DFT results

Crystal; Symmetry; Theory; Average distance from the Pb site to its 2 nearest neighbors [Å]
intermetallic SrPb2; P2_1/m; GGA-PBEsol; 3.068